First-principles data

Gd2Zr2O7 pyrochlore by DFT-r2SCAN -> net spin moment 0.00 Bohr magnetons per atom
Tl2PdF6 (P-3m1) by DFT-r2SCAN -> stiffness matrix element C11 56.0 GPa, stiffness matrix element C12 30.0 GPa, stiffness matrix element C13 22.2 GPa, stiffness matrix element C33 40.0 GPa, stiffness matrix element C44 11.3 GPa, stiffness matrix element C14 -2.8 GPa
alpha-Al2O3, gallium atom occupying an aluminum lattice site next to interstitial oxygen by DFT-HSE06 -> net spin moment at charge +1 1 Bohr magnetons, net spin moment at charge 0 0 Bohr magnetons, net spin moment at charge -2 0 Bohr magnetons
Ba2GeAs2 (P21/c, no. 14) by HSE06 + SOC -> Seebeck coefficient at zero doping and T = 600 K -290 uV/K, Seebeck coefficient at zero doping and T = 900 K -239 uV/K